| crystal | symmetry | theory | result |
|---|---|---|---|
| Ag(C2H6N2S)(CN) | P-1 | r2SCAN+rVV10 | elastic modulus c45 -0.8 GPa; elastic modulus c46 -1.4 GPa; elastic modulus c56 1.7 GPa |
| HfZr2Pd4As4 | Pm | r2SCAN | elastic modulus c46 1.0 GPa |